DFT results

Within MS-PBEl, Ti2Si in P-62m, hexagonal is found to have a unit cell volume (Z = 3) of 142.6 Å³ and a volume per atom of 15.84 Å³.

Within r2SCAN+rVV10, Ca11Zn6Sb12 in C2/m is found to have a unit cell volume (Z = 2) of 1569 Å³ and a volume per atom of 27.06 Å³.